Simulation summary

Formula  Space group  System  Method  Remark  Result
Bi<sub>2</sub>Mg<sub>2</sub>Ba  P-3m1, No. 164  -  HSE06 + SOC  -  undoped Seebeck coefficient (600 K) -51 μV/K; undoped Seebeck coefficient (900 K) -41 μV/K
Pt<sub>7</sub>RhLa<sub>2</sub>Ge  Amm2, No. 38  -  DFT-r2SCAN  -  mean Bader charge (La) 1.77 e; mean Bader charge (Rh) -0.30 e; mean Bader charge (Pt) -0.53 e; mean Bader charge (Ge) 0.46 e
P-3m1 BaMg2Bi2(0001) on P-1 In4Sn3O12(001)  -  -  r²SCAN+rVV10 with HSE06 band edges  -  valence offset (film less substrate) 2.93 eV; conduction offset (film less substrate) 0.724 eV
Sn<sub>6</sub>CuSc<sub>2</sub>  Cmmm, No. 65  -  DFT-r2SCAN  -  interband ε2 (0.5 eV) 89; interband ε2 (0.75 eV) 70; interband ε2 (1 eV) 47; interband ε2 (1.25 eV) 46; interband ε2 (1.5 eV) 42; interband ε2 (2 eV) 31
Pd<sub>2</sub>Rh<sub>5</sub>Sc<sub>3</sub>P<sub>2</sub>  I4/mmm, No. 139  -  DFT-r2SCAN  -  nearest neighbours (Rh–P) 2.30 Å; nearest neighbours (Pd–P) 2.33 Å; nearest neighbours (Sc–Rh) 2.73 Å; nearest neighbours (Sc–Pd) 2.76 Å
inverse perovskite Nd₃InN  -  -  DFT-r2SCAN  without LO-TO splitting  top optical phonon 356 cm⁻¹
ScFeSr<sub>3</sub>O<sub>6</sub>  R-3c, No. 167  -  r²SCAN+U  -  rms displacement at 298 K (O, c) 0.077 Å; rms displacement at 298 K (O, perpendicular to c) 0.086 Å
beta-mercury(II) chromate  -  (112) slab, nonmagnetic calculation  r²SCAN+rVV10  -  surface ionization energy 7.5 eV
Cr<sub>2</sub>NbSe<sub>6</sub>  C2/m, No. 12  -  r²SCAN+rVV10  -  net moment 0.6 μB per atom
BeRb<sub>2</sub>SiTe<sub>2</sub>Se<sub>2</sub>  Fdd2, No. 43  -  DFT-HSE06  -  calculated least direct gap 2.65 eV
SnZn<sub>2</sub>AuLa  I4mm, No. 107  -  DFT (LDA)  -  density of states within about 0.2 eV of the Fermi level 0.422 states/eV per atom
Gd3SbO7  Cmcm  -  r²SCAN and HSE06  -  highest polar longitudinal frequency 741 cm-1